DFT results

Ti5MnRh4 (space group P4/mmm, no. 123)
functional: r2SCAN
mean Bader charge (Ti): 1.38 e
mean Bader charge (Mn): -1.17 e
mean Bader charge (Rh): -1.44 e

TaCrSi (space group P-62m, no. 189), (11-21) facet, outermost layer CrSi, subsurface Ta
functional: r2SCAN
work function: 4.49 eV

ErCuPb (space group P63mc, no. 186), CB electrons
functional: HSE06
Seebeck coefficient at 600 K (doping 1e+18 per cm³): -19 μV/K
Seebeck coefficient at 600 K (doping 1e+19 per cm³): -20 μV/K
Seebeck coefficient at 600 K (doping 1e+20 per cm³): -20 μV/K
Seebeck coefficient at 600 K (doping 1e+21 per cm³): -20 μV/K

ScTiCoRu (space group F-43m, no. 216)
functional: r2SCAN
shear modulus: 76.3 GPa
Young's modulus: 197 GPa
Poisson ratio: 0.29
density: 7.10 g/cm³
hydrostatic bulk modulus: 158 GPa
universal anisotropy index: 0.09

Hf2W3Zn (space group R-3m, no. 166)
functional: r2SCAN
volume: 17.6 Å³ per atom

CaLa3Pt8 (space group R3m, no. 160)
functional: r2SCAN
field gradient Vzz (Ca): -0.19 ×10²¹ V/m²
field gradient's asymmetry (Ca): 0.00
quadrupole coupling size (Ca): 0.189 MHz
highest NQR line (Ca): 0.041 MHz

La4OS4Cl2 (space group Cmc21, no. 36)
functional: r2SCAN
energy of formation: -2.81 eV per atom

copper indium selenide (CuInSe2) (space group I-42m, no. 121), temperature: 300 K
functional: r²SCAN+rVV10
lattice thermal conductivity within one 100 nm grain (a): 2.2 W/(m K)
lattice thermal conductivity within one 100 nm grain (b): 2.2 W/(m K)
lattice thermal conductivity within one 100 nm grain (c): 0.51 W/(m K)

RhZnAl2 (space group Cmme, no. 67), (110) facet
functional: r2SCAN
work function: 4.44 eV

Cs2NaAmI6 (space group Fm-3m)
functional: HSE06
calculated band gap: 1.71 eV

Ni6SbTe2 (space group I4mm), (100) surface, 3.8 Å film
functional: BEEF-vdW
calculated band gap: 0.00 eV

titanium diarsenide (TiAs2) (space group I4/mcm, no. 140)
functional: r2SCAN
field gradient Vzz (Ti): 0.22 ×10²¹ V/m²
field gradient's asymmetry (Ti): 0.00
quadrupole coupling size (Ti): 1.33 MHz
highest NQR line (Ti): 0.286 MHz
field gradient Vzz (As): 13.2 ×10²¹ V/m²
field gradient's asymmetry (As): 0.38

Ba2Al3GaO8 (space group P3, no. 143)
functional: HSE06+BSE
binding energy of the lowest direct exciton: 0.847 eV
refractive index at 589 nm with excitons: 1.771

HgCd3Se3Te (space group P3m1, no. 156)
functional: HISS
calculated smallest direct gap: 0.763 eV

Zr4N5 (space group I4/m, no. 87)
functional: r2SCAN
interband ε2 (3 eV): 7.1
interband ε2 (5 eV): 6.5

C4Cl6 (space group R-3m, no. 166), pressure: 4.5 GPa
functional: HSE06+BSE
binding energy of the lowest direct exciton: 1.445 eV
energy of the lowest bright exciton: 4.452 eV
refractive index at 589 nm with excitons: 1.951

NaCaAcBr6 (space group P-31c, no. 163)
functional: r²SCAN+rVV10
energy above hull: 79 meV/atom
cohesive energy: 3.94 eV/atom
density: 4.11 g/cm³
formation energy with spin-orbit coupling: -2.147 eV/atom

MgScRhO4 (space group Imma, no. 74)
functional: r²SCAN shifted to the HSE06 gap
refractive index at 589 nm (along a): 2.14
refractive index at 589 nm (along b): 2.23
refractive index at 589 nm (along c): 2.14

RbSmS4 (space group P4/nbm, no. 125)
functional: HSE06
remark: 4f levels left out
calculated least direct gap: 2.42 eV

La4RuGe (space group C2/c)
functional: r2SCAN
electrons per atom (filled shells, La 5d): 2.2
band centre from the Fermi level (filled shells, La 5d): -1.61 eV
electrons per atom (filled shells, La 4f): 0.2
band centre from the Fermi level (filled shells, La 4f): -1.41 eV
electrons per atom (filled shells, Ru 4d): 7.3
band centre from the Fermi level (filled shells, Ru 4d): -2.13 eV

lanthanum orthotantalate (LaTaO4) (space group Cmc21, no. 36), H at an interstitial site (H_i)
functional: r²SCAN with HSE06 band edges
remark: The perfect crystal gains by a distortion that a defect or a carrier set off in another calculation, so it is probably unstable at 0 K, and these numbers are for the undistorted form
transition level above valence band (+1/-1): 3.79 eV
transition level below conduction band (+1/-1): 1.12 eV

Sc5SiSe5 (space group C2/m)
functional: r2SCAN
states at the Fermi level per eV per atom of its element (Sc 3d): 0.42
states at the Fermi level per eV per atom of its element (Si 3p): 0.073
states at the Fermi level per eV per atom of its element (Se 4p): 0.036

Sc2MgIn9 (space group P4/mmm, no. 123)
functional: r2SCAN
reflectance (450 nm): 68 %
reflectance (550 nm): 75 %
reflectance (633 nm): 77 %
reflectance (650 nm): 77 %

Cs2EuSnCl6 (space group Fm-3m, no. 225)
functional: r²SCAN+rVV10
sizes of spin moments (with spin-orbit coupling, Eu): 6.80 μB
net spin moment (with spin-orbit coupling): 6.98 μB per formula unit

Ba3In4Sn2 (space group C2/m, no. 12)
functional: r2SCAN
field gradient Vzz (Sn): -11.5 ×10²¹ V/m²
field gradient's asymmetry (Sn): 0.16

Ga2GeTe (space group I-42d)
functional: r2SCAN
hole mass (harmonic mean over directions): 0.099 m_e

ordered Ba0.6Ca0.4 (space group Cmcm, no. 63)
functional: r2SCAN
volume: 56.4 Å³ per atom

Rb2Yb2SbAs (space group P4mm)
functional: r²SCAN+rVV10
volume: 36.5 Å³ per atom

KPbPtBr6 (space group P1, no. 1)
functional: r²SCAN+rVV10
net moment: 0.00 μB per atom

CuCdAlS3 (space group Cm), at 300 K
functional: r2SCAN
frequency below which heat is carried in 100 nm grains (50%): 49 cm-1
frequency below which heat is carried in 100 nm grains (90%): 172 cm-1

Sr4ZnCdGe4O2S12 (space group P-4, no. 81)
functional: r²SCAN+rVV10
mean electron mass: 0.29 electron masses

half-Heusler ErPdSb
functional: HSE06
undoped conductivity over relaxation time (300 K): 0.0016 ×10¹⁸ per Ω m s
undoped conductivity over relaxation time (600 K): 0.25 ×10¹⁸ per Ω m s
undoped conductivity over relaxation time (900 K): 1.6 ×10¹⁸ per Ω m s